DFT results

When HfIrSn [F-43m, cubic] is calculated with GGA-PBE, the unit-cell volume is 258.8 Å³, the number of atoms in the cell is 12 and the volume per atom is 21.57 Å³.
When Mg₂YNbO₆ [R3, rhombohedral] is calculated with r²SCAN+rVV10, the unit-cell volume (hexagonal axes) is 344.9 Å³, the number of formula units Z is 3 and the volume per atom is 11.50 Å³.